Simulation summary

With r²SCAN, we obtain for HfMgB4 (P6/mmm, no. 191) a states at the Fermi level of 0.11 per eV per atom.
Calculations on LaRhPdSb2 (P4/nmm) with r²SCAN yield a states at the Fermi level of 0.40 per eV per atom.
With r²SCAN, we obtain for SnCu3S4 (P-43m, no. 215) a states at the Fermi level of 0.50 per eV per atom.
Calculations on CuPt3B (R-3m, no. 166) with r²SCAN yield a states at the Fermi level of 0.48 per eV per atom.
Calculations on Pd13Se2 (P-1, no. 2) with r²SCAN yield a states at the Fermi level of 0.81 per eV per atom.
With r²SCAN, we obtain for Y2Rh2Zn3 (C2/m) a states at the Fermi level of 0.46 per eV per atom.
With r²SCAN, we obtain for VNi2Rh6 (C2/m) a states at the Fermi level of 1.13 per eV per atom.
With r²SCAN, we obtain for In3PdCa6 (P21/m, no. 11) a states at the Fermi level of 0.46 per eV per atom.
Calculations on InAuEu (Pnma, no. 62) with r²SCAN yield a states at the Fermi level of 0.60 per eV per atom.
Calculations on NaEuO2 (C2/c) with r²SCAN yield a states at the Fermi level of 0.057 per eV per atom.
Calculations on Ir2RhRuLa8 (P2/m, no. 10) with r²SCAN yield a states at the Fermi level of 0.76 per eV per atom.
Calculations on Mo6Nb5Hf (Immm, no. 71) with r²SCAN yield a states at the Fermi level of 0.71 per eV per atom.
With r²SCAN, we obtain for Sr2Ir3CuSb4 (P-4m2) a states at the Fermi level of 0.46 per eV per atom.
With r²SCAN, we obtain for GaZnCuSr (R3m, no. 160) a states at the Fermi level of 0.55 per eV per atom.
Calculations on Cu3TlTe3 (R-3, no. 148) with r2SCAN+rVV10 yield a states at the Fermi level of 0.63 per eV per atom.
Calculations on Zn2MgBa2 (C2/c, no. 15) with r²SCAN yield a states at the Fermi level of 0.98 per eV per atom.